r²SCAN run on Gd5AgS8 (I-4, tetragonal) finished: nearest neighbours (Gd–S) = 2.75 Å, nearest neighbours (Ag–S) = 2.78 Å
r²SCAN run on Ca2Co2SiC (Immm) finished: nearest neighbours (Co–C) = 1.75 Å, nearest neighbours (Co–Si) = 2.28 Å, nearest neighbours (Ca–C) = 2.55 Å